Computed values

- MnFe5CoGe (space group Pm): DFT-HSE06 N(E) within ~0.4 eV of EF 0.319 states/eV per atom, spin polarization around the Fermi energy -27.01 %, highest spin moment of any atom 3.739 μ_B
- Ca4PS2 (space group Cmcm): r2SCAN+rVV10 ΔE_hull 85 meV per atom, cohesive energy 4.47 eV atom⁻¹, theoretical density 2.42 g/cc
- Ba2RuAlO6 (space group Fm-3m): MACE-MPA-0 (machine-learned potential) (remark: not the ground state) minimum optical phonon frequency ω_min at the Γ point (imaginary modes negative) 126.3 1/cm
- (01-15)-oriented CoLa2Ba2Te2O12 surface (space group R-3, rhombohedral), outermost layer LaO2, subsurface Ba: r2SCAN+U Δz of surface O (positive away from the slab center) 0.02 Å, Δz of surface La (positive away from the slab center) -0.20 Å
- Ga2S3 (space group Cm), -0.8% uniaxial strain along [001]: GLLB-SC (remark: doubtful) hole eff. mass (directional harmonic avg.) 1.192 m_0
- Cu2CoSc3 (space group P2/m, monoclinic): DFT-r2SCAN atomic volume 16.5 A^3/atom
- BaGeB2S6 (space group P1, triclinic): DFT-r2SCAN ωLO,max 710 1/cm
- WLi4O5 (space group P-1, triclinic), electron carriers: HSE06 + spin-orbit coupling peak τ-scaled power factor σS²/τ at room temperature 17 ×10¹⁰ W/(m K² s), peak τ-scaled power factor σS²/τ at 600 K 19 ×10¹⁰ W/(m K² s), peak τ-scaled power factor σS²/τ at 900 K 18 ×10¹⁰ W/(m K² s)